Simulation summary

DFT (PBE) gives TlVCl<sub>3</sub> (space group No. 194) a unit cell volume (Z = 2) of 258.5 Å³. r2SCAN+rVV10 predicts that Cs2Na6Pd (space group P-3m1) has a cell volume V of 422.2 Å³ and a number of atoms in the cell of 9. hybrid DFT (HSE06) predicts that BaPdAu<sub>2</sub> (space group No. 166) has a cell volume (hexagonal axes, Z = 3) of 312.0 Å³. DFT (r2SCAN) gives NbAlW<sub>2</sub>Ru<sub>4</sub>Co<sub>8</sub> (space group No. 107) a cell volume V (32 atoms) of 393.3 Å³ and a volume per atom of 12.29 Å³. DFT (r2SCAN) gives MgHg<sub>2</sub>S<sub>3</sub> (space group No. 156) a volume of the conventional unit cell (Z = 1) of 150.5 Å³ and a volume per atom of 25.08 Å³. DFT (LDA) predicts that Si<sub>3</sub>Ge<sub>5</sub> (space group No. 215) has a volume of the unit cell (8 atoms) of 171.7 Å³. r2SCAN+rVV10 predicts that Rb<sub>11</sub>Bi<sub>5</sub>O<sub>12</sub> (space group No. 8) has a volume of the unit cell of 1337 Å³ and a number of formula units Z of 2. r2SCAN+U gives NaCoAsO<sub>4</sub> (space group No. 148) a unit cell volume (hexagonal axes) of 575.0 Å³, a number of formula units Z of 6 and a volume per atom of 13.69 Å³. r2SCAN+rVV10 predicts that Na<sub>2</sub>CuTe<sub>2</sub> (space group No. 64) has a unit cell volume (Z = 8) of 998.8 Å³ and a volume per atom of 24.97 Å³. DFT (r2SCAN) gives In<sub>5</sub>P<sub>3</sub>Sb<sub>2</sub> (space group No. 44) a unit cell volume of 584.1 Å³ and a number of atoms in the cell of 20. DFT (LDA) gives LiBr2F (space group P4/mmm) a unit cell volume of 80.57 Å³, a number of atoms in the cell of 4 and a volume per atom of 20.14 Å³. DFT (PBEsol) predicts that NbPd<sub>3</sub>Zn<sub>2</sub> (space group No. 123) has a unit cell volume of 86.22 Å³, a number of formula units Z of 1 and a volume per atom of 14.37 Å³. TM gives SrBiAsS<sub>6</sub> (space group No. 149) a unit cell volume (Z = 1) of 228.5 Å³ and a volume per atom of 25.39 Å³. PET-OMAD-S (machine-learned potential) gives TiAl<sub>3</sub>Cu<sub>12</sub> (space group No. 42) a volume of the unit cell of 772.7 Å³, a number of atoms in the cell of 64 and a volume per atom of 12.07 Å³. r2SCAN+rVV10 predicts that Ba<sub>2</sub>Ag<sub>3</sub>AuSb<sub>4</sub> (space group No. 115) has a conventional cell volume of 266.7 Å³, a number of atoms in the cell of 10 and a volume per atom of 26.67 Å³. DFT (r2SCAN) gives Ca<sub>3</sub>Au<sub>7</sub>Ge<sub>4</sub> (space group No. 44) a cell volume V of 560.3 Å³ and a number of formula units Z of 2. PET-OMat-S (machine-learned potential) gives tetragonal Cs2UI5Br (space group I4mm) a unit cell volume (Z = 2) of 893.8 Å³. r2SCAN+U predicts that Bi<sub>2</sub>Mn<sub>13</sub>Ga<sub>4</sub>Si<sub>2</sub>O<sub>28</sub> (space group No. 12) has a unit cell volume (Z = 2) of 1183 Å³. SevenNet-l3i5 (machine-learned potential) gives Pd3Ga2Sn2 (space group Cm) a unit-cell volume (Z = 2) of 271.6 Å³ and a volume per atom of 19.40 Å³. r2SCAN+U predicts that Li<sub>5</sub>Fe<sub>3</sub>Ti<sub>2</sub>O<sub>10</sub> (space group No. 1) has a conventional cell volume of 184.8 Å³ and a number of formula units Z of 1. DFT (r2SCAN) gives Ba2AgBiO6 (space group Fm-3m) a conventional cell volume of 600.0 Å³ and a number of formula units Z of 4. DFT (r2SCAN) gives CuNbO<sub>3</sub>F (space group No. 2) a volume of the unit cell (Z = 2) of 149.9 Å³. DFT (r2SCAN) gives MnInSi (space group No. 2) a volume of the conventional unit cell (Z = 16) of 825.1 Å³. r2SCAN+rVV10 predicts that Rb<sub>2</sub>CrCl<sub>4</sub> (space group No. 64) has a volume of the unit cell (Z = 4) of 792.4 Å³ and a volume per atom of 28.30 Å³. DFT (r2SCAN) predicts that HgGaBSe4 (space group I-4) has a conventional cell volume of 334.6 Å³ and a number of atoms in the cell of 14. HSE06+D3 gives wurtzite-stannite Ag<sub>2</sub>HgSnSe<sub>4</sub> a volume of the unit cell of 430.6 Å³, a number of formula units Z of 2 and a volume per atom of 26.91 Å³. MS1 gives TiAl4 (space group R-3m) a volume of the conventional unit cell (hexagonal axes, Z = 3) of 249.7 Å³ and a volume per atom of 16.65 Å³. DFT (r2SCAN) gives CaPtGe (space group No. 198) a cell volume of 269.2 Å³ and a number of formula units Z of 4. r2SCAN+rVV10 predicts that TlGa<sub>3</sub>(BO<sub>3</sub>)<sub>4</sub> (space group No. 155) has a unit-cell volume (hexagonal axes, Z = 3) of 568.2 Å³. DFT (r2SCAN) predicts that Y<sub>5</sub>ScSiSe<sub>3</sub>S<sub>2</sub> (space group No. 8) has a cell volume of 545.3 Å³ and a number of atoms in the cell of 24. DFT (r2SCAN) predicts that Ba<sub>3</sub>Zn<sub>3</sub>N<sub>4</sub> (space group No. 189) has a unit cell volume of 227.5 Å³ and a number of formula units Z of 1. hybrid DFT (HSE06) predicts that CsRbIn<sub>2</sub>O<sub>2</sub> (space group No. 1) has a unit-cell volume of 162.6 Å³, a number of formula units Z of 1 and a volume per atom of 27.09 Å³.